Calculated properties

Task: estimate the HSE06+SOC result for free holes in skutterudite RhP₃.
Answer: absolute Seebeck coefficient S(T = 900 K) at doping level N = 1e+18 cm⁻³ 5 μV/K, absolute Seebeck coefficient S(T = 900 K) at doping level N = 1e+19 cm⁻³ 12 μV/K and absolute Seebeck coefficient S(T = 900 K) at doping level N = 1e+20 cm⁻³ 53 μV/K

Q: What does HSE06+SOC give for electrons in MgBe2P2 [P-3m1]?
A: The absolute Seebeck coefficient S(T = 900 K) at doping level N = 1e+18 cm⁻³ is -547 μV/K, the absolute Seebeck coefficient S(T = 900 K) at doping level N = 1e+19 cm⁻³ is -351 μV/K and the absolute Seebeck coefficient S(T = 900 K) at doping level N = 1e+20 cm⁻³ is -167 μV/K.

Task: estimate the HSE06+SOC result for free holes in V₂O₅ [#9].
Answer: absolute Seebeck coefficient S(T = 900 K) at doping level N = 1e+18 cm⁻³ 794 μV/K, absolute Seebeck coefficient S(T = 900 K) at doping level N = 1e+19 cm⁻³ 595 μV/K, absolute Seebeck coefficient S(T = 900 K) at doping level N = 1e+20 cm⁻³ 397 μV/K and absolute Seebeck coefficient S(T = 900 K) at doping level N = 1e+21 cm⁻³ 202 μV/K

Task: estimate the HSE06+SOC result for holes in ZnSc2S4 [Fd-3m].
Answer: absolute Seebeck coefficient S(T = 900 K) at doping level N = 1e+18 cm⁻³ 702 μV/K, absolute Seebeck coefficient S(T = 900 K) at doping level N = 1e+19 cm⁻³ 504 μV/K, absolute Seebeck coefficient S(T = 900 K) at doping level N = 1e+20 cm⁻³ 310 μV/K and absolute Seebeck coefficient S(T = 900 K) at doping level N = 1e+21 cm⁻³ 136 μV/K

Task: estimate the HSE06+SOC result for electron transport in MgGe₂O₅ [#15].
Answer: absolute Seebeck coefficient S(T = 900 K) at doping level N = 1e+18 cm⁻³ -492 μV/K, absolute Seebeck coefficient S(T = 900 K) at doping level N = 1e+19 cm⁻³ -297 μV/K and absolute Seebeck coefficient S(T = 900 K) at doping level N = 1e+20 cm⁻³ -124 μV/K

Q: What does r²SCAN+SOC give for free holes in AgAuGa₂Te₄ [#82] (remark: The undoped crystal's own electrons and holes change the coefficient by 10 μV/K or more up to 10¹⁸ per cm³ at 300 K, up to 10¹⁹ at 600 K and up to 10¹⁹ at 900 K, and the second set's often at heavier doping and lower temperature too. Those values, of which some even have their sign reversed, hang on the gap, and on giving electrons and holes the same relaxation time. r2SCAN usually makes a gap too narrow. HSE06 gives these bands a gap of 0.58 eV)?
A: The absolute Seebeck coefficient S(T = 900 K) at doping level N = 1e+18 cm⁻³ is -69 μV/K, the absolute Seebeck coefficient S(T = 900 K) at doping level N = 1e+19 cm⁻³ is 162 μV/K, the absolute Seebeck coefficient S(T = 900 K) at doping level N = 1e+20 cm⁻³ is 209 μV/K and the absolute Seebeck coefficient S(T = 900 K) at doping level N = 1e+21 cm⁻³ is 92 μV/K.

Q: What does r²SCAN+SOC give for electron transport in Sr₂Cu₂S₃ [#12] (remark: The undoped crystal's own electrons and holes change the coefficient by 10 μV/K or more up to 10¹⁸ per cm³ at 900 K, and the second set's often at heavier doping and lower temperature too. Those values hang on the gap, and on giving electrons and holes the same relaxation time. r2SCAN usually makes a gap too narrow. HSE06 gives these bands a gap of 1.84 eV)?
A: The absolute Seebeck coefficient S(T = 900 K) at doping level N = 1e+18 cm⁻³ is -561 μV/K, the absolute Seebeck coefficient S(T = 900 K) at doping level N = 1e+19 cm⁻³ is -418 μV/K, the absolute Seebeck coefficient S(T = 900 K) at doping level N = 1e+20 cm⁻³ is -227 μV/K and the absolute Seebeck coefficient S(T = 900 K) at doping level N = 1e+21 cm⁻³ is -70 μV/K.

Q: What does r²SCAN+SOC give for free holes in CuInZrSe₂S [#63] (remark: The undoped crystal's own electrons and holes change the coefficient by 10 μV/K or more up to 10¹⁸ per cm³ at 600 K and up to 10¹⁹ at 900 K, and the second set's often at heavier doping and lower temperature too. Those values hang on the gap, and on giving electrons and holes the same relaxation time. r2SCAN usually makes a gap too narrow. HSE06 gives these bands a gap of 0.79 eV)?
A: The absolute Seebeck coefficient S(T = 900 K) at doping level N = 1e+18 cm⁻³ is 29 μV/K, the absolute Seebeck coefficient S(T = 900 K) at doping level N = 1e+19 cm⁻³ is 193 μV/K, the absolute Seebeck coefficient S(T = 900 K) at doping level N = 1e+20 cm⁻³ is 233 μV/K and the absolute Seebeck coefficient S(T = 900 K) at doping level N = 1e+21 cm⁻³ is 108 μV/K.

Q: What does HSE06+SOC give for electron transport in V₂Te₂O₉ [#43] (remark: The electrons are so heavy that they may hop rather than move in bands, which the calculation assumes)?
A: The absolute Seebeck coefficient S(T = 900 K) at doping level N = 1e+18 cm⁻³ is -817 μV/K, the absolute Seebeck coefficient S(T = 900 K) at doping level N = 1e+19 cm⁻³ is -618 μV/K, the absolute Seebeck coefficient S(T = 900 K) at doping level N = 1e+20 cm⁻³ is -420 μV/K and the absolute Seebeck coefficient S(T = 900 K) at doping level N = 1e+21 cm⁻³ is -222 μV/K.

Task: estimate the r²SCAN+SOC result for electron transport in YBiSn₂O₇ [#74].
Answer: absolute Seebeck coefficient S(T = 900 K) at doping level N = 1e+18 cm⁻³ -627 μV/K, absolute Seebeck coefficient S(T = 900 K) at doping level N = 1e+19 cm⁻³ -430 μV/K, absolute Seebeck coefficient S(T = 900 K) at doping level N = 1e+20 cm⁻³ -243 μV/K and absolute Seebeck coefficient S(T = 900 K) at doping level N = 1e+21 cm⁻³ -95 μV/K

Task: estimate the r²SCAN+SOC result for electron transport in CuAlSnS₄ [#74] (remark: The undoped crystal's own electrons and holes change the coefficient by 10 μV/K or more up to 10¹⁹ per cm³ at 900 K, and the second set's often at heavier doping and lower temperature too. Those values hang on the gap, and on giving electrons and holes the same relaxation time. r2SCAN usually makes a gap too narrow. HSE06 gives these bands a gap of 1.46 eV).
Answer: absolute Seebeck coefficient S(T = 900 K) at doping level N = 1e+18 cm⁻³ -286 μV/K, absolute Seebeck coefficient S(T = 900 K) at doping level N = 1e+19 cm⁻³ -424 μV/K, absolute Seebeck coefficient S(T = 900 K) at doping level N = 1e+20 cm⁻³ -254 μV/K and absolute Seebeck coefficient S(T = 900 K) at doping level N = 1e+21 cm⁻³ -87 μV/K

Task: estimate the r²SCAN+SOC result for free holes in LaCuS₂ [#14].
Answer: absolute Seebeck coefficient S(T = 900 K) at doping level N = 1e+18 cm⁻³ 667 μV/K, absolute Seebeck coefficient S(T = 900 K) at doping level N = 1e+19 cm⁻³ 470 μV/K, absolute Seebeck coefficient S(T = 900 K) at doping level N = 1e+20 cm⁻³ 281 μV/K and absolute Seebeck coefficient S(T = 900 K) at doping level N = 1e+21 cm⁻³ 134 μV/K

Q: What does r²SCAN+SOC give for free holes in MgTiF₆ [#148] (remark: The holes are so heavy that they may hop rather than move in bands, which the calculation assumes)?
A: The absolute Seebeck coefficient S(T = 900 K) at doping level N = 1e+18 cm⁻³ is 928 μV/K, the absolute Seebeck coefficient S(T = 900 K) at doping level N = 1e+19 cm⁻³ is 730 μV/K, the absolute Seebeck coefficient S(T = 900 K) at doping level N = 1e+20 cm⁻³ is 531 μV/K and the absolute Seebeck coefficient S(T = 900 K) at doping level N = 1e+21 cm⁻³ is 333 μV/K.

Q: What does HSE06+SOC give for free holes in Y₃Mg₂Sb₃O₁₄ [#166]?
A: The absolute Seebeck coefficient S(T = 900 K) at doping level N = 1e+18 cm⁻³ is 819 μV/K, the absolute Seebeck coefficient S(T = 900 K) at doping level N = 1e+19 cm⁻³ is 621 μV/K, the absolute Seebeck coefficient S(T = 900 K) at doping level N = 1e+20 cm⁻³ is 422 μV/K and the absolute Seebeck coefficient S(T = 900 K) at doping level N = 1e+21 cm⁻³ is 224 μV/K.

Task: estimate the DFT-HSE06 result for holes in DyBi2O4I [P4/mmm].
Answer: absolute Seebeck coefficient S(T = 900 K) at doping level N = 1e+18 cm⁻³ 723 μV/K, absolute Seebeck coefficient S(T = 900 K) at doping level N = 1e+19 cm⁻³ 524 μV/K, absolute Seebeck coefficient S(T = 900 K) at doping level N = 1e+20 cm⁻³ 328 μV/K and absolute Seebeck coefficient S(T = 900 K) at doping level N = 1e+21 cm⁻³ 149 μV/K

Q: What does r²SCAN+SOC give for free holes in Bi₂ScAlO₆ [#14]?
A: The absolute Seebeck coefficient S(T = 900 K) at doping level N = 1e+18 cm⁻³ is 748 μV/K, the absolute Seebeck coefficient S(T = 900 K) at doping level N = 1e+19 cm⁻³ is 550 μV/K, the absolute Seebeck coefficient S(T = 900 K) at doping level N = 1e+20 cm⁻³ is 352 μV/K and the absolute Seebeck coefficient S(T = 900 K) at doping level N = 1e+21 cm⁻³ is 166 μV/K.

Q: What does HSE06+SOC give for electrons in Ba2SrBi2 [Cmc21]?
A: The absolute Seebeck coefficient S(T = 900 K) at doping level N = 1e+18 cm⁻³ is -508 μV/K, the absolute Seebeck coefficient S(T = 900 K) at doping level N = 1e+19 cm⁻³ is -344 μV/K, the absolute Seebeck coefficient S(T = 900 K) at doping level N = 1e+20 cm⁻³ is -167 μV/K and the absolute Seebeck coefficient S(T = 900 K) at doping level N = 1e+21 cm⁻³ is -64 μV/K.

Task: estimate the HSE06+SOC result for free holes in Na₂BaSi₂O₆ [#4].
Answer: absolute Seebeck coefficient S(T = 900 K) at doping level N = 1e+18 cm⁻³ 816 μV/K, absolute Seebeck coefficient S(T = 900 K) at doping level N = 1e+19 cm⁻³ 617 μV/K, absolute Seebeck coefficient S(T = 900 K) at doping level N = 1e+20 cm⁻³ 419 μV/K and absolute Seebeck coefficient S(T = 900 K) at doping level N = 1e+21 cm⁻³ 225 μV/K

Q: What does r²SCAN+SOC give for free holes in K2NiF4-type Ba₂ZrS₄ (remark: The undoped crystal's own electrons and holes change the coefficient by 10 μV/K or more up to 10¹⁹ per cm³ at 900 K, and the second set's often at heavier doping and lower temperature too. Those values, of which some even have their sign reversed, hang on the gap, and on giving electrons and holes the same relaxation time. r2SCAN usually makes a gap too narrow. HSE06 gives these bands a gap of 1.35 eV)?
A: The absolute Seebeck coefficient S(T = 900 K) at doping level N = 1e+18 cm⁻³ is -123 μV/K, the absolute Seebeck coefficient S(T = 900 K) at doping level N = 1e+19 cm⁻³ is 535 μV/K, the absolute Seebeck coefficient S(T = 900 K) at doping level N = 1e+20 cm⁻³ is 383 μV/K and the absolute Seebeck coefficient S(T = 900 K) at doping level N = 1e+21 cm⁻³ is 198 μV/K.

Task: estimate the r²SCAN+SOC result for free holes in ZnAl₂Se₂S₂ [#5].
Answer: absolute Seebeck coefficient S(T = 900 K) at doping level N = 1e+18 cm⁻³ 758 μV/K, absolute Seebeck coefficient S(T = 900 K) at doping level N = 1e+19 cm⁻³ 560 μV/K, absolute Seebeck coefficient S(T = 900 K) at doping level N = 1e+20 cm⁻³ 362 μV/K and absolute Seebeck coefficient S(T = 900 K) at doping level N = 1e+21 cm⁻³ 167 μV/K

Q: What does r²SCAN+SOC give for electron transport in Ag₂BeSiS₄ [#82]?
A: The absolute Seebeck coefficient S(T = 900 K) at doping level N = 1e+18 cm⁻³ is -516 μV/K, the absolute Seebeck coefficient S(T = 900 K) at doping level N = 1e+19 cm⁻³ is -324 μV/K and the absolute Seebeck coefficient S(T = 900 K) at doping level N = 1e+20 cm⁻³ is -170 μV/K.

Q: What does r²SCAN+SOC give for electron transport in Na₅MoO₄N [#63]?
A: The absolute Seebeck coefficient S(T = 900 K) at doping level N = 1e+18 cm⁻³ is -768 μV/K, the absolute Seebeck coefficient S(T = 900 K) at doping level N = 1e+19 cm⁻³ is -569 μV/K, the absolute Seebeck coefficient S(T = 900 K) at doping level N = 1e+20 cm⁻³ is -370 μV/K and the absolute Seebeck coefficient S(T = 900 K) at doping level N = 1e+21 cm⁻³ is -170 μV/K.

Q: What does r²SCAN+SOC give for holes in defect chalcopyrite CdGa2Se4 [I-4]?
A: The absolute Seebeck coefficient S(T = 900 K) at doping level N = 1e+18 cm⁻³ is 733 μV/K, the absolute Seebeck coefficient S(T = 900 K) at doping level N = 1e+19 cm⁻³ is 535 μV/K, the absolute Seebeck coefficient S(T = 900 K) at doping level N = 1e+20 cm⁻³ is 341 μV/K and the absolute Seebeck coefficient S(T = 900 K) at doping level N = 1e+21 cm⁻³ is 163 μV/K.

Q: What does r²SCAN+SOC give for electrons in K3NaP2O6F2 [P-3m1]?
A: The absolute Seebeck coefficient S(T = 900 K) at doping level N = 1e+18 cm⁻³ is -555 μV/K, the absolute Seebeck coefficient S(T = 900 K) at doping level N = 1e+19 cm⁻³ is -358 μV/K and the absolute Seebeck coefficient S(T = 900 K) at doping level N = 1e+20 cm⁻³ is -173 μV/K.

Q: What does HSE06+SOC give for holes in Ga2TiO5 [P21]?
A: The absolute Seebeck coefficient S(T = 900 K) at doping level N = 1e+18 cm⁻³ is 789 μV/K, the absolute Seebeck coefficient S(T = 900 K) at doping level N = 1e+19 cm⁻³ is 591 μV/K, the absolute Seebeck coefficient S(T = 900 K) at doping level N = 1e+20 cm⁻³ is 394 μV/K and the absolute Seebeck coefficient S(T = 900 K) at doping level N = 1e+21 cm⁻³ is 208 μV/K.

Task: estimate the r²SCAN+SOC result for free holes in CuCdGaS₃ [#8] (remark: The undoped crystal's own electrons and holes change the coefficient by 10 μV/K or more up to 10¹⁸ per cm³ at 600 K and up to 10¹⁹ at 900 K, and the second set's often at heavier doping and lower temperature too. Those values, of which some even have their sign reversed, hang on the gap, and on giving electrons and holes the same relaxation time. r2SCAN usually makes a gap too narrow. HSE06 gives these bands a gap of 1.42 eV).
Answer: absolute Seebeck coefficient S(T = 900 K) at doping level N = 1e+18 cm⁻³ -139 μV/K, absolute Seebeck coefficient S(T = 900 K) at doping level N = 1e+19 cm⁻³ 357 μV/K, absolute Seebeck coefficient S(T = 900 K) at doping level N = 1e+20 cm⁻³ 299 μV/K and absolute Seebeck coefficient S(T = 900 K) at doping level N = 1e+21 cm⁻³ 116 μV/K

Q: What does r²SCAN+SOC give for free holes in Nb₂Ir₂InSb [#122] (remark: The undoped crystal's own electrons and holes change the coefficient by 10 μV/K or more up to 10¹⁸ per cm³ at 600 K and up to 10¹⁹ at 900 K, and the second set's often at heavier doping and lower temperature too. Those values, of which some even have their sign reversed, hang on the gap, and on giving electrons and holes the same relaxation time. HSE06 gives these bands a gap of 1.00 eV)?
A: The absolute Seebeck coefficient S(T = 900 K) at doping level N = 1e+18 cm⁻³ is -29 μV/K, the absolute Seebeck coefficient S(T = 900 K) at doping level N = 1e+19 cm⁻³ is 340 μV/K, the absolute Seebeck coefficient S(T = 900 K) at doping level N = 1e+20 cm⁻³ is 270 μV/K and the absolute Seebeck coefficient S(T = 900 K) at doping level N = 1e+21 cm⁻³ is 138 μV/K.

Q: What does r²SCAN+SOC give for free holes in Bi₃SeS₃ [#11] (remark: The undoped crystal's own electrons and holes change the coefficient by 10 μV/K or more up to 10²¹ per cm³ at 300 K, up to 10²¹ at 600 K and up to 10²¹ at 900 K, and the second set's often at heavier doping and lower temperature too. Those values, of which some even have their sign reversed, hang on the overlap, and on giving electrons and holes the same relaxation time. r2SCAN can close a real gap. HSE06 gives these bands no gap)?
A: The absolute Seebeck coefficient S(T = 900 K) at doping level N = 1e+18 cm⁻³ is -12 μV/K, the absolute Seebeck coefficient S(T = 900 K) at doping level N = 1e+19 cm⁻³ is -12 μV/K, the absolute Seebeck coefficient S(T = 900 K) at doping level N = 1e+20 cm⁻³ is -13 μV/K and the absolute Seebeck coefficient S(T = 900 K) at doping level N = 1e+21 cm⁻³ is -23 μV/K.

Task: estimate the HSE06+SOC result for electrons in Ag2CdSiS4 [I-42m].
Answer: absolute Seebeck coefficient S(T = 900 K) at doping level N = 1e+18 cm⁻³ -450 μV/K, absolute Seebeck coefficient S(T = 900 K) at doping level N = 1e+19 cm⁻³ -257 μV/K and absolute Seebeck coefficient S(T = 900 K) at doping level N = 1e+20 cm⁻³ -99 μV/K

Q: What does r²SCAN+SOC give for free holes in HfPdSi [#62] (remark: The undoped crystal's own electrons and holes change the coefficient by 10 μV/K or more up to 10²⁰ per cm³ at 300 K, up to 10²¹ at 600 K and up to 10²¹ at 900 K, and the second set's often at heavier doping and lower temperature too. Those values, of which some even have their sign reversed, hang on the overlap, and on giving electrons and holes the same relaxation time. HSE06 gives these bands no gap)?
A: The absolute Seebeck coefficient S(T = 900 K) at doping level N = 1e+18 cm⁻³ is -13 μV/K, the absolute Seebeck coefficient S(T = 900 K) at doping level N = 1e+19 cm⁻³ is -12 μV/K, the absolute Seebeck coefficient S(T = 900 K) at doping level N = 1e+20 cm⁻³ is -1 μV/K and the absolute Seebeck coefficient S(T = 900 K) at doping level N = 1e+21 cm⁻³ is 61 μV/K.

Task: estimate the r²SCAN+SOC result for holes in AgOCN [P21/m].
Answer: absolute Seebeck coefficient S(T = 900 K) at doping level N = 1e+18 cm⁻³ 783 μV/K, absolute Seebeck coefficient S(T = 900 K) at doping level N = 1e+19 cm⁻³ 585 μV/K, absolute Seebeck coefficient S(T = 900 K) at doping level N = 1e+20 cm⁻³ 387 μV/K and absolute Seebeck coefficient S(T = 900 K) at doping level N = 1e+21 cm⁻³ 194 μV/K

Q: What does HSE06+SOC give for free holes in Nb₂Se₉ [#2]?
A: The absolute Seebeck coefficient S(T = 900 K) at doping level N = 1e+18 cm⁻³ is 729 μV/K, the absolute Seebeck coefficient S(T = 900 K) at doping level N = 1e+19 cm⁻³ is 559 μV/K, the absolute Seebeck coefficient S(T = 900 K) at doping level N = 1e+20 cm⁻³ is 361 μV/K and the absolute Seebeck coefficient S(T = 900 K) at doping level N = 1e+21 cm⁻³ is 163 μV/K.